Computed values

formula  symmetry  functional  result
monoclinic intermetallic MgAl  P2/m  SevenNet-0 (machine-learned potential)  volume of the conventional unit cell (Z = 3) 118.4 Å³; volume per atom 19.74 Å³
zinc blende cadmium(II) telluride  -  PBEsol+D3  volume of the conventional unit cell 269.5 Å³; number of atoms in the cell 8; volume per atom 33.69 Å³